First-principles data

PbSe(111) (Fm-3m)/FeP2(010) (Pnnm) heterointerface
functional: r2SCAN+rVV10 with HSE06 band edges
valence offset (film less substrate): 1.24 eV
conduction offset (film less substrate): -0.0667 eV

Ba2AcAg5Se6 (space group C2/m)
functional: r2SCAN+rVV10
nearest neighbours (Ag–Se): 2.53 Å
nearest neighbours (Ac–Se): 3.07 Å
nearest neighbours (Ba–Se): 3.31 Å

F-43m GaAs(100) on P4/nmm LiOH(001)
functional: r2SCAN+rVV10 with HSE06 band edges
valence offset (film less substrate): 4.01 eV
conduction offset (film less substrate): -0.87 eV

Ba3Cr2TaO9 (space group #40)
functional: r2SCAN+U
sizes of spin moments (with spin-orbit coupling, Cr): 2.09 μB

HfZr2TiSe8 (space group #156)
functional: HSE06+D3(BJ)
calculated widest gap near the Fermi level: 0.339 eV
calculated gap between filled and empty levels: 0.339 eV

C13H8ClNO3 (space group #2)
functional: r2SCAN+rVV10
volume: 10 Å³/atom

CoIr (space group #59)
functional: r2SCAN meta-GGA
colour CIELAB (L*): 86
colour CIELAB (a*): -1
colour CIELAB (b*): 1
colour CIELAB (C*): 2

Ba2Pd3 (space group #166)
functional: MACE-MPA-0 (machine-learned potential)
remark: without LO-TO splitting
highest zone-center phonon: 156 cm-1

Ni3ZnGa3 (space group #166)
functional: r2SCAN meta-GGA
field gradient Vzz (Ni): 1.76 ×10²¹ V/m²
field gradient's asymmetry (Ni): 0.89
quadrupole coupling size (Ni): 6.91 MHz
highest NQR line (Ni): 3.88 MHz
field gradient Vzz (Zn): 6.22 ×10²¹ V/m²
field gradient's asymmetry (Zn): 0.00

Ni2Pt2Cu (space group Immm)
functional: r2SCAN + SOC
orbital moments (spins along a, Pt): 0.090 μB

SnHgSeTe (space group P63mc)
functional: r2SCAN+rVV10
volume: 33 Å³/atom

Ba2BeN2 (space group #139), uniaxial strain ∥ [100]: +1.5%, transverse dimensions constant
functional: DFT (PBEsol)
lowest optical phonon at the zone centre (negative if imaginary): 61.75 cm⁻¹